LDA+SOC gives ScSiSe3 (space group R-3, rhombohedral) an electron effective mass of 1.01 m_e.
r2SCAN+rVV10 predicts that C12H20Cl8N2Ni3O2 (space group P-1, triclinic) has an electron effective mass of 31.00 m_e.